Simulation summary

When AlSe (P63/mmc) is calculated with rev-vdW-DF2, the volume of the conventional unit cell is 81.90 Å³ and the number of formula units Z is 2. When Ga3AgTe5 (P1) is calculated with HSE06, the volume of the conventional unit cell (Z = 1) is 281.8 Å³. When NiZnLa2Sb2 (P-6m2) is calculated with PBEsol, the volume of the conventional unit cell (6 atoms) is 144.0 Å³. We ran r2SCAN on Ga3Pt4La2Sb (P-4m2) and found that its volume of the conventional unit cell is 203.6 Å³, its number of formula units Z is 1 and its volume per atom is 20.36 Å³. When C49 TiSi2 is calculated with vdW-DF-cx, the volume of the conventional unit cell is 169.4 Å³, the number of atoms in the cell is 12 and the volume per atom is 14.11 Å³. We ran r2SCAN on Ir3TiNa3S8 (R-3m) and found that its volume of the conventional unit cell (hexagonal axes, 45 atoms) is 853.2 Å³ and its volume per atom is 18.96 Å³. We ran LDA on Ni2GeSi (P4/nmm) and found that its volume of the conventional unit cell is 94.83 Å³ and its number of formula units Z is 2. When RhCo5Zr2Ti4 (I4/mmm) is calculated with MACE-MPA-0 (machine-learned potential), the volume of the conventional unit cell is 347.3 Å³ and the number of formula units Z is 2. We ran AM05 on Al2Be3Si6O18 beryl and found that its volume of the conventional unit cell (58 atoms) is 686.7 Å³ and its volume per atom is 11.84 Å³. When LiNO3 (R-3c) is calculated with r2SCAN+rVV10, the volume of the conventional unit cell (hexagonal axes) is 276.3 Å³ and the number of atoms in the cell is 30. We ran r2SCAN+U+rVV10 on SnMn2SiO6 (Pna21) and found that its volume of the conventional unit cell is 475.2 Å³ and its number of formula units Z is 4. We ran PBEsol on Au4CuBi4 (I-42m) and found that its volume of the conventional unit cell (Z = 2) is 423.6 Å³ and its volume per atom is 23.54 Å³. We ran PBEsol on spinel Ge3N4 and found that its volume of the conventional unit cell (56 atoms) is 557.9 Å³. We ran PBEsol on Zn2PbCs2Te4 (C2/m) and found that its volume of the conventional unit cell (18 atoms) is 634.9 Å³. When Pt7CoGe4 (Pm) is calculated with PET-OMat-S (machine-learned potential), the volume of the conventional unit cell (Z = 1) is 184.4 Å³ and the volume per atom is 15.36 Å³. When PtIr (Pm-3m) is calculated with LDA, the volume of the conventional unit cell is 29.42 Å³ and the number of atoms in the cell is 2. When InNa2SbI6 (R3) is calculated with r2SCAN, the volume of the conventional unit cell (hexagonal axes) is 1238 Å³ and the number of formula units Z is 3. We ran r2SCAN0 on U3Si (I4/mcm) and found that its volume of the conventional unit cell (16 atoms) is 367.8 Å³. When TiV3B4 (Pmm2) is calculated with r2SCAN, the volume of the conventional unit cell (Z = 1) is 74.72 Å³. We ran r2SCAN on InCdMgAsSe2 (P63mc) and found that its volume of the conventional unit cell (12 atoms) is 335.2 Å³. When KGe3P3 (Pmc21) is calculated with r2SCAN+rVV10, the volume of the conventional unit cell (Z = 2) is 351.8 Å³. When Pt5VTi2 (Ibam) is calculated with r2SCAN, the volume of the conventional unit cell (Z = 4) is 483.5 Å³. When Bi6GaCa5 (C2/m) is calculated with r2SCAN+rVV10, the volume of the conventional unit cell (Z = 2) is 704.4 Å³. When SnFeAs (P-3m1) is calculated with r2SCAN+rVV10, the volume of the conventional unit cell (Z = 26) is 1533 Å³. When Sc4C2SSe (P-6m2) is calculated with r2SCAN, the volume of the conventional unit cell is 126.8 Å³ and the number of formula units Z is 1. When SnTa2Ti (P4/mmm) is calculated with r2SCAN, the volume of the conventional unit cell is 73.08 Å³ and the number of atoms in the cell is 4. When Cu6Co (R-3) is calculated with r2SCAN, the volume of the conventional unit cell (hexagonal axes) is 241.2 Å³, the number of atoms in the cell is 21 and the volume per atom is 11.48 Å³. When InSe (P-1) is calculated with SevenNet-0+D3(BJ) (machine-learned potential) (remark: doubtful: it relaxed to a cell whose proportions differ from the given one's by over 8%), the volume of the conventional unit cell (Z = 2) is 102.0 Å³. We ran r2SCAN+rVV10 on Bi2Te (P-3m1) and found that its volume of the conventional unit cell (9 atoms) is 314.9 Å³. When Zr2TaC2N (I4/mmm) is calculated with PET-MAD-S 1.6 (machine-learned potential), the volume of the conventional unit cell is 146.1 Å³ and the number of formula units Z is 2. When ZnBaO2 (Cmcm) is calculated with PET-OMat-S (machine-learned potential), the volume of the conventional unit cell (Z = 4) is 258.7 Å³. When Sr2As3 (Pnna) is calculated with r2SCAN+rVV10, the volume of the conventional unit cell is 534.6 Å³ and the number of formula units Z is 4.